Calculated properties

r2SCAN gives Ga₃O₃(AsO₄) in R3m (calculated at 300 K) a cubic forces at classical thermal displacements percent of harmonic of 15, a four phonon percent of heat carrying phonons scattering of 22 and a tunnelling percent of conductivity of 9.

PBE predicts that C15 LaPt₂ in Fd3̄m has a formation energy of -1.07 eV per atom.

r2SCAN predicts that the Sr-Ag-Ga compound Sr₄Ag₃Ga in Pmm2 has a bulk modulus of 30 GPa.

r2SCAN gives the Mn-Rh-Ir compound MnRh₂Ir in I4/mmm a states at the Fermi level per eV per atom of its element (Mn 3d) of 0.51, a states at the Fermi level per eV per atom of its element (Rh 4d) of 0.85 and a states at the Fermi level per eV per atom of its element (Ir 5d) of 0.96.

r2SCANh predicts that perovskite YTiO₃ in Pnma has a band gap by r2SCANh of 1.45 eV and an excess of the least direct gap over the band gap by r2SCANh of 0.08 eV. Measurements on YTiO3 (Pnma) find a band gap of 1.0 eV (Mott gap, approximate).

HSE12s predicts that the Mg-Zr-Al compound MgZr₂Al in P4/mmm has a density of states within about 0.2 eV of the Fermi level of 0.522 states/eV per atom and a mean Fermi velocity of 5.392 10⁵ m/s.

r2SCAN gives SmNi2P2 in I4/mmm a field gradient Vzz (Ni) of 1.40 ×10²¹ V/m², a field gradient's asymmetry (Ni) of 0.00, a quadrupole coupling size (Ni) of 5.48 MHz, a highest NQR line (Ni) of 2.74 MHz, a field gradient Vzz (P) of 6.85 ×10²¹ V/m² and a field gradient's asymmetry (P) of 0.00.

MACE-MPA-0 (machine-learned potential) gives the Ag-Cu-Al compound Ag₂CuAl₆ in Immm a lowest optical phonon at the zone centre (negative if imaginary) of 78.32 cm⁻¹.